Simulation summary

We ran PBEsol on Al$_{2}$AsP [R3m, No. 160] (-2.4% equibiaxial strain in (0001)) and found that its lowest zone-centre optic mode frequency (negative when imaginary) is 81.42 cm^-1 and its orientationally averaged electronic relative permittivity ε$_{r}$,∞ is 8.849.

When copper antimony ditelluride (CuSbTe$_{2}$) [P6$_{3}$mc, No. 186] is calculated with r2SCAN+rVV10, the magnetic moment per atom is 0.00 μB/atom.

When AgAlAu$_{7}$Cu$_{2}$O$_{2}$ [R3m, No. 160] is calculated with r2SCAN+rVV10, the enthalpy of formation is -0.70 eV per atom.

When CaH$_{3}$Li$_{4}$N$_{3}$ [Imm2, No. 44] is calculated with HSE06, the calculated bandgap is 3.71 eV.